compound & space group & case & functional & remark & result \\
\hline
tetragonal SrZrO₃ & - & Li replacing Sr (Li_Sr) & HSE06 hybrid DFT & further charges may be stable; The perfect crystal gains by a distortion that a defect or a carrier set off in another calculation, so it is probably unstable at 0 K, and these numbers are for the undistorted form & (+/−) transition level above the valence band 0.95 eV; (+/−) transition level below the conduction band 4.28 eV \\
K₃(CO₃)F & R-3c & interstitial K (Kᵢ) & r2SCAN with HSE06 band edges & further charges may be stable & (+/0) donor level above the valence band 5.04 eV; (+/0) donor level below the conduction band 0.84 eV \\
Cu2BeSiSe4 & I-42m & N on Se's site & r2SCAN with HSE06 band edges & - & (0/−) acceptor level above the valence band 0.08 eV; (0/−) acceptor level below the conduction band 1.62 eV \\
wolframite-type ScTaO₄ & P2/c & O vacancy defect (Vac_O), on the 4g position, fractional coordinates 0.28, 0.39, 0.06 & DD-RSH-CAM & further charges may be stable & (2+/+) double donor level above the valence band 4.53 eV; (2+/+) double donor level below the conduction band 2.54 eV; (+/0) donor level above the valence band 4.82 eV; (+/0) donor level below the conduction band 2.26 eV; (0/−) acceptor level above the valence band 5.97 eV; (0/−) acceptor level below the conduction band 1.11 eV \\
monoclinic ZrO₂ & P2₁/c & La replacing Zr complexed with Mg replacing Zr (La_Zr–Mg_Zr) & PBE0 & the host may rearrange around La_Zr–Mg_Zr(-1) & (−/3−) transition level above the valence band 2.23 eV \\
Pb₂(SO₄)F₂ & C2/c & Cl replacing O (Cl_O), 8f site at (0.09, 0.36, 0.29) & HSE06 hybrid DFT & - & (+/−) transition level above the valence band 2.40 eV; (+/−) transition level below the conduction band 2.66 eV \\
Y₂MoO₃(SeO₃)₃ & P-1 & Nb replacing Mo (Nb_Mo) & HSE06 hybrid DFT & - & (+/−) transition level above the valence band 1.34 eV; (+/−) transition level below the conduction band 2.84 eV \\
La₂O₂(SO₄) & C2/c & interstitial O (Oᵢ) & r2SCAN with HSE06 band edges & - & (−/2−) double acceptor level above the valence band 3.33 eV; (−/2−) double acceptor level below the conduction band 3.46 eV \\
Pr₂MoB₂O₉ & P-1 & Be replacing B (Be_B), Wyckoff position 2i (0.24, 0.75, 0.84) & DD-RSH-CAM & 4f levels left out & (+/−) transition level above the valence band 2.63 eV; (+/−) transition level below the conduction band 3.82 eV \\
tetragonal LiBO₂ & - & O vacancy defect (Vac_O) & DD-RSH-CAM & further charges may be stable & (2+/0) transition level above the valence band 6.09 eV; (2+/0) transition level below the conduction band 5.60 eV \\
BaCu2GeSe4 & P3121 & N on Se's site, site 6c at 0.11 0.77 0.5 & HSE06 hybrid DFT & - & (0/−) acceptor level above the valence band 0.32 eV; (0/−) acceptor level below the conduction band 1.35 eV \\
GeSi₂As₃ & C2/m & Se replacing As (Se_As), Wyckoff position 4i (0.04, 0, 0.33) & r2SCAN+rVV10 with HSE06 band edges & - & (+/0) donor level above the valence band 1.01 eV; (+/0) donor level below the conduction band 0.24 eV; (0/−) acceptor level above the valence band 1.13 eV; (0/−) acceptor level below the conduction band 0.12 eV \\